Computed values

[r²SCAN+rVV10] Rb2C14(CO3) (P-6): unit cell volume (Z = 1) = 233.4 Å³, volume per atom = 11.67 Å³
[r2SCAN] MgIrF7 (Imma, orthorhombic): volume of the conventional unit cell (Z = 4) = 537.5 Å³